First-principles data

* ScZrCu4Al2 (P4/mmm): r2SCAN bulk modulus 130 GPa